Within r²SCAN, CrAu8Al2 (space group C2/m) is found to have a unit cell volume (22 atoms) of 369.6 Å³.

Within PET-MAD-S 1.6 (machine-learned potential), Ru2Ni (space group P4/nmm) is found to have a unit cell volume (6 atoms) of 75.29 Å³.

Ba2LaFeO6 (space group Fm-3m) was studied in HSE (remark: not the ground state), where its unit cell volume equals 587.7 Å³, its number of atoms in the cell equals 40 and its volume per atom equals 14.69 Å³.

PdRuF6 (space group P3) was studied in GGA-PBEsol, where its unit cell volume equals 311.8 Å³, its number of formula units Z equals 3 and its volume per atom equals 12.99 Å³.